{"formula": "KBaBi", "sg": "P63/mmc", "xc": "DFT (r2SCAN)", "volume of the unit cell [Å³]": 245.8, "number of atoms in the cell": 6}
{"formula": "TeAsI", "sg": "P21/m", "xc": "SevenNet-l3i5+D3(BJ) (machine-learned potential)", "volume of the unit cell [Å³]": 188.7, "number of atoms in the cell": 6, "volume per atom [Å³]": 31.45}
{"formula": "BaPtP", "sg": "P213", "xc": "PET-OMat-S (machine-learned potential)", "volume of the unit cell (Z = 4) [Å³]": 289.6, "volume per atom [Å³]": 24.14}
{"formula": "BiSb3Te6", "sg": "Pm", "xc": "PBE+D3(BJ)", "volume of the unit cell (10 atoms) [Å³]": 319.6}
{"formula": "Ba3OsSb2O6", "sg": "P-3m1", "xc": "CHGNet 0.3.0 (machine-learned potential)", "volume of the unit cell [Å³]": 222.8, "number of formula units Z": 1}
{"formula": "RbAu", "sg": "Fm-3m", "xc": "DFT (r2SCAN)", "volume of the unit cell [Å³]": 336.8, "number of atoms in the cell": 8, "volume per atom [Å³]": 42.10}
{"formula": "cubic spinel trimanganese tetroxide", "sg": "Fd-3m", "xc": "SevenNet-0 (machine-learned potential)", "volume of the unit cell [Å³]": 664.0, "number of formula units Z": 8}
{"formula": "CaTl2Br4", "sg": "C2/m", "xc": "DFT-PBEsol", "volume of the unit cell (Z = 2) [Å³]": 465.2}
{"formula": "Mn (manganese metal)", "sg": "Fm-3m", "xc": "DFT-PBEsol", "volume of the unit cell [Å³]": 41.39, "number of atoms in the cell": 4, "volume per atom [Å³]": 10.35}
{"formula": "Sc3MnNi8", "sg": "R3m", "xc": "DFT (r2SCAN)", "volume of the unit cell (hexagonal axes) [Å³]": 469.8, "number of formula units Z": 3, "volume per atom [Å³]": 13.05}
{"formula": "Hf8Fe11Co4Zn", "sg": "Pmm2", "xc": "DFT (r2SCAN)", "volume of the unit cell (Z = 1) [Å³]": 346.3}
{"formula": "TiCuP", "sg": "Pnma", "xc": "DFT (r2SCAN)", "volume of the unit cell [Å³]": 156.5, "number of formula units Z": 4}
{"formula": "Sc6AsP2Se3", "sg": "C2/m", "xc": "DFT-PBEsol", "volume of the unit cell [Å³]": 457.6, "number of formula units Z": 2}
{"formula": "KRbLiVTe4", "sg": "I-4", "xc": "DFT-PBEsol", "volume of the unit cell [Å³]": 577.3, "number of atoms in the cell": 16}
{"formula": "TlSe-type InGaSe2", "xc": "DFT (r2SCAN)", "volume of the unit cell [Å³]": 417.5, "number of formula units Z": 4}
{"formula": "MnPd3", "sg": "I4/mmm", "xc": "DFT (r2SCAN)", "volume of the unit cell [Å³]": 119.6, "number of formula units Z": 2}